DFT results

Calculations on Ca2W3O8 (Cm) (gap: HSE06, wavelength: 1550, height: 310) with r²SCAN+rVV10 with the gap of HSE06, with independent particles yield a largest principal refractive index at 1550 nm of 2.75.